Computed values

| crystal | symmetry | theory | remark | result |
|---|---|---|---|---|
| inverse Heusler Mn2CoSi | - | DFT (r2SCAN) | - | total spin moment 3.0 μB/formula unit |
| Cr2NiB2 (chromium nickel boride) | #71 | DFT (r2SCAN) | - | magnetic moment 0.00 μB/formula unit |
| Rh4O3 (rhodium oxide) | #141 | DFT (r2SCAN) | the magnetic order is undecided | total spin moment per formula unit 0.39 μB |
| CsZnP (cesium zinc phosphide) | #139 | hybrid DFT (HSE06) | - | net magnetic moment 0.00 μB per formula unit |
| spinel CdCr2S4 | #227 | vdW-DF-cx | - | net magnetic moment 6.00 μB per formula unit |
| Pt2MoO7 (platinum molybdenum oxide) | #14 | DFT (r2SCAN) | - | magnetic moment 0.00 μB/formula unit |
| BaHfSb2S6 | R3 | DFT (r2SCAN) | - | net magnetic moment 0.00 μB/formula unit |
| Na3PO4 | #161 | DFT (r2SCAN) | - | magnetic moment 0.00 μB/formula unit |
| intermetallic CaMg4Nd | #216 | DFT (r2SCAN) | not the ground state | total magnetic moment 4.29 μB per formula unit |
| intermetallic Ni2Sn5 | #164 | DFT (r2SCAN) | - | total spin moment per formula unit 0.00 μB |
| intermetallic RbAu | #225 | DFT (r2SCAN) | - | magnetic moment 0.00 μB/formula unit |
| Ti6In2N (titanium indium nitride) | #123 | DFT (r2SCAN) | - | magnetic moment 4.77 μB/formula unit |
| intermetallic WCrIr6 | #123 | MS2 | - | magnetic moment 2.01 μB per formula unit |
| BeSiO3 | #9 | DFT (r2SCAN) | - | total magnetic moment 0.00 μB per formula unit |
| CoPdSi (cobalt palladium silicide) | #189 | DFT (r2SCAN) | the magnetic order is undecided | total spin moment per formula unit 0.00 μB |
| Cu2WO5 (copper tungsten oxide) | #12 | DFT-PBEsol | - | total magnetic moment per formula unit 0.00 μB |
| Bi2Te3 (bismuth telluride) | #166 | HSE06+D3 | - | total magnetic moment per formula unit 0.00 μB |
| YIG (Y3Fe5O12) | - | PBE0 | - | net magnetic moment 5.0 μB/formula unit |
| Y4ZrN5 (yttrium zirconium nitride) | #87 | r²SCAN+rVV10 | - | total magnetic moment 0.00 μB per formula unit |
| Re3Fe2B (rhenium iron boride) | #194 | DFT (r2SCAN) | - | net magnetic moment 0.00 μB per formula unit |
| Mn6AgZnN2 (manganese silver zinc nitride) | #123 | DFT-PBE | another spin order may be lower | magnetic moment 10.12 μB/formula unit |
| VBO4 | I-4 | DFT-PBE | - | total magnetic moment 0.00 μB/formula unit |
| intermetallic Ta8Sn | #148 | DFT (r2SCAN) | - | magnetic moment per formula unit 0.00 μB |
| CrOsTcO6 (chromium osmium technetium oxide) | #146 | r²SCAN+U | - | total spin moment per formula unit 3.00 μB |